Calculated properties

rhombohedral RaPb2As2 (R-3m) by r2SCAN+rVV10 -> net moment 0.00 μB per formula unit
trigonal RhCo (P-3m1) by DFT (PBE) (remark: another spin order may be lower) -> magnetic moment per formula unit 1.94 μB
orthorhombic zinc aluminum selenide (Cmcm) by r2SCAN meta-GGA -> total spin moment 0.00 μB per formula unit
orthorhombic CsNbWO5F2 (Pmm2) by r2SCAN+rVV10 -> magnetic moment 0.00 μB/formula unit
tetragonal Nb5SiB2 (I4/mcm) by r2SCAN meta-GGA -> net magnetic moment 0.00 μB per formula unit
orthorhombic niobium dioxide fluoride (Pma2) by r2SCAN+D4 -> total spin moment 0.00 μB per formula unit
ScSb3S6 (Pmn21) by r2SCAN+rVV10 -> magnetic moment 0.00 μB per formula unit
orthorhombic Ba3TiIrO7 (Cmcm) by r2SCAN meta-GGA (remark: the magnetic order is undecided) -> magnetic moment per formula unit 1.00 μB
La3Cu2Sn2 (Immm) by HSE06 hybrid DFT -> magnetic moment per formula unit 0.89 μB
monoclinic FeTe2O5Br (P21/c) by DFT (PBE) (remark: in its own antiferromagnetic order) -> magnetic moment 0.00 μB/formula unit
hexagonal Ti3AlB4 (P-6m2) by DFT (PBEsol) -> net magnetic moment 0.00 μB/formula unit
monoclinic KMnGa2O5 (C2/m) by r2SCAN+U -> magnetic moment 0.00 μB/formula unit